Simulation summary

Cd1 Mg2 O4 Zn1 in No. 115 / PET-OMat-S (machine-learned potential) / cell volume (8 atoms) 106.8 Å³
Cd1 S4 Sc2 in No. 39 / MACE-MPA-0 (machine-learned potential) / cell volume (Z = 4) 769.9 Å³
Lu1 Nb1 O4 in No. 125 / MACE-MPA-0+D3(BJ) (machine-learned potential) / unit-cell volume (Z = 2) 140.2 Å³
Ba1 Ca1 Ru1 Si1 in No. 129 / r²SCAN+rVV10 / cell volume (8 atoms) 238.2 Å³
Al3 Ga4 In1 Sb8 in No. 156 / MACE-MPA-0 (machine-learned potential) / unit cell volume (16 atoms) 488.7 Å³ / volume per atom 30.54 Å³
Ni7 Pt1 in No. 187 / MACE-MPA-0 (machine-learned potential) / conventional cell volume 92.85 Å³ / number of formula units Z 1
FeCo4Ga5 in R-3m / r²SCAN / conventional cell volume (hexagonal axes) 354.6 Å³ / number of atoms in the cell 30
GeSn3Si2N8 in Pm / PET-OMAD-S (machine-learned potential) / unit cell volume 191.7 Å³ / number of formula units Z 1
Ag1 P3 Sn2 in No. 9 / GGA-PBEsol / cell volume V (24 atoms) 582.6 Å³ / volume per atom 24.27 Å³
MgPbSSe in R3m / GGA-PBEsol / volume of the unit cell (hexagonal axes, 12 atoms) 274.8 Å³
Cd3 Hg1 S4 in No. 215 / HSE06 / unit-cell volume 205.4 Å³ / number of atoms in the cell 8
Au1 Hf1 In1 in No. 216 / r²SCAN / volume of the conventional unit cell 265.8 Å³ / number of atoms in the cell 12
Ag2 Ge1 S1 Te2 in No. 36 / r²SCAN+rVV10 / unit cell volume (24 atoms) 657.4 Å³
As3 Rb1 Sn3 in No. 36 / r²SCAN / cell volume V 908.6 Å³ / number of atoms in the cell 28 / volume per atom 32.45 Å³
Ag4 In9 Y11 in No. 65 / r²SCAN / conventional cell volume 1215 Å³ / number of formula units Z 2
Ba5 P6 Sn2 in No. 55 / r²SCAN+rVV10 / cell volume (Z = 2) 790.1 Å³ / volume per atom 30.39 Å³